Simulation summary

Formula & Space group & System & Method & Remark & Result \\
\hline
rhombohedral Cu₂MgRh₄S₈ & R-3m & electron transport & HSE06 with spin–orbit coupling & - & highest power factor over relaxation time (300 K) 9.3 ×10¹⁰ W/(m K² s); highest power factor over relaxation time (600 K) 24 ×10¹⁰ W/(m K² s); highest power factor over relaxation time (900 K) 40 ×10¹⁰ W/(m K² s) \\
tetragonal MnPd₆In & P4/mmm & - & r²SCAN & - & net magnetic moment 0.58 μB/atom \\
InGaAs₂(100) (P-4m2) [zincblende (110)]/CdGeAs₂(110) (I-42d) heterojunction & - & - & r2SCAN+rVV10 with HSE06 band edges & not checked against measurements & valence offset (film less substrate) 0.04 eV; conduction offset (film less substrate) 0.14 eV \\
Nb14ZnSn & P4/mmm & - & r²SCAN & - & permittivity at 633 nm (ε1) -8.4; permittivity at 633 nm (ε2) 27 \\
orthorhombic SrCu₄Zn₂ & Pnma & - & a learned potential, at 300 K with vibrations, on a structure that the potential relaxed and DFT didn't & - & volume at 300 K with vibrations by a learned potential 16.29 Å³ per atom \\
orthorhombic Ca₈Mg₂Sn & Immm & - & r²SCAN & - & interband ε2 (3 eV) 4.4; interband ε2 (5 eV) 3.0 \\
tetragonal RbNaMg₂As₂ & P4mm & at the lattice parameters of KNaMg₂As₂ & optB88-vdW & - & computed smallest direct gap 1.067 eV \\
monoclinic RbMoF₄ & P2₁/c & - & r2SCAN+U & - & energy above hull 1 meV/atom; density 4.30 g/cm³ \\
Au6AlSn & C2/m & - & r²SCAN & - & formation energy -0.11 eV/atom \\
hexagonal ZrO & P-62m & - & r²SCAN & - & resistivity times mean free path along worst axis 351 ×10⁻¹⁶ Ω m² \\
Ta2NbW3Mo6 & Immm & - & r²SCAN & - & mean Bader basin volume (Ta) 14.7 Å³; mean Bader basin volume (Nb) 14.0 Å³; mean Bader basin volume (W) 17.6 Å³; mean Bader basin volume (Mo) 16.3 Å³ \\
triclinic La₃Ni₂Ru₄ & P-1 & - & r²SCAN & - & formation energy -0.21 eV/atom \\